* In$_4$Rh$_2$YCa in Amm2: r²SCAN density of states at the Fermi level 0.48 per eV per atom
* Rh$_4$SiP in R-3m: r²SCAN dip position in the reflection spectrum 610 nm, reflectivity at the dip 46 %
* Li5NpSe5 in C2/m: r²SCAN energy above the hull (EAH) 92 meV per atom, energy of cohesion 3.61 eV atom⁻¹, ρ 4.38 g/cm^3, SOC-corrected formation energy -1.350 eV atom⁻¹
* zinc-blende CoN: r²SCAN theoretical bandgap 0.00 eV
* Ca$_2$BaSb$_2$ in P-3m1, valence-band holes: r2SCAN+SOC (remark: The undoped crystal's own electrons and holes change the coefficient by 10 μV/K or more up to 10¹⁸ per cm³ at 900 K, and the second set's often at heavier doping and lower temperature too. Those values hang on the gap, and on giving electrons and holes the same relaxation time. r2SCAN usually makes a gap too narrow. HSE06 gives these bands a gap of 1.62 eV) maximum power factor divided by relaxation time at 300 K with a Seebeck coefficient magnitude of at least 100 μV/K 5.9 ×10¹⁰ W/(m K² s)
* AgCuCa in P-6m2: r²SCAN enthalpy of formation -0.14 eV atom⁻¹
* In$_3$Mg$_9$Ba in C2/m: r²SCAN barium electric field gradient (V$_{zz}$) -2.64 ×10²¹ V/m², EFG asymmetry parameter η at the Ba site 0.04, Ba quadrupolar coupling constant C$_Q$ (absolute value) 15.1 MHz, frequency of the uppermost Ba NQR line 7.55 MHz
* Cr4RhPd in F-43m, No. 216: r²SCAN B$_0$ 118 GPa